Simulation summary

Eu2CdZn (P4/mmm) / r²SCAN / unit cell volume: 110.8 Å³ / number of atoms in the cell: 4
Li4Ba2AsP3 (Amm2) / DFT-LDA / unit cell volume: 383.6 Å³ / number of formula units Z: 2
Ge3Sn (P-4m2) / GFN1-xTB (tight binding) / unit cell volume (4 atoms): 104.3 Å³ / volume per atom: 26.07 Å³
LaScAl$_{2}$ (#123) / r²SCAN / unit cell volume (4 atoms): 93.12 Å³
Mg$_{3}$CdS$_{3}$Se (#8) / r²SCAN / unit cell volume: 387.3 Å³ / number of formula units Z: 2
Zn3SbBr3 (Pm) / rev-vdW-DF2 / unit cell volume (Z = 1): 213.6 Å³ / volume per atom: 30.51 Å³
wurtzite zinc monosulfide / Stillinger-Weber (force field) / unit cell volume (4 atoms): 78.99 Å³
protactinium carbide (PaC) (#225) / r²SCAN+rVV10 / unit cell volume: 130.5 Å³ / number of formula units Z: 4 / volume per atom: 16.31 Å³